Calculated properties

formula & theory & remark & result \\
\hline
film of FeAl$_{3}$Si$_{2}$(001) on BaO(100) & r2SCAN+rVV10 & this method failed a lab check: work of separation & work of separation (WoS) 1.40 J m-2 \\
film of Sc$_{2}$O$_{3}$(100) on SrO(100) & r2SCAN+rVV10 & - & work of separation (WoS) 1.65 J m-2; minimum atom–atom distance between film and substrate 1.96 Å; interface dipole Δ 0.95 eV \\
film of ZrTe$_{5}$(010) on TiSi$_{2}$(001) [Fddd], coincidence cell 2 & r2SCAN+rVV10 & - & work of separation (WoS) 0.928 J m-2; minimum atom–atom distance between film and substrate 2.56 Å; contact potential difference (CPD) 1.13 eV \\
film of MgWO$_{4}$(010) on Mg$_{4}$Ta$_{2}$O$_{9}$(0001) & r2SCAN+rVV10 & - & work of separation (WoS) 1.08 J m-2; minimum atom–atom distance between film and substrate 2.01 Å; interface dipole Δ 0.76 eV \\
Ru(0001) coating on rhombohedral trifluoride-structured AlF$_{3}$(01$\bar{1}$2) & r2SCAN+rVV10 & this method failed a lab check: a work of adhesion's change between two substrates & interfacial cleavage energy 0.58 J m-2; work of adhesion (capped at twice the metal surface energy) 0.58 J m-2; contact angle 145 degrees \\
Im-3m Na(110) on Fd-3m YNi2(110) & r2SCAN+rVV10 & - & work of separation (WoS) 1.36 J m-2; minimum atom–atom distance between film and substrate 2.81 Å; contact potential difference (CPD) -1.11 eV \\
film of BiTi$_{8}$O$_{7}$(010) on Mo(111) & r2SCAN+rVV10 & - & work of separation (WoS) 2.72 J m-2; minimum atom–atom distance between film and substrate 2.17 Å; contact potential difference (CPD) -0.809 eV \\
film of AlP(110) on Bi$_{2}$In$_{4}$S$_{9}$(100) & r2SCAN+rVV10 & - & work of separation (WoS) 0.775 J m-2; minimum atom–atom distance between film and substrate 2.27 Å; interface dipole Δ 0.530 eV \\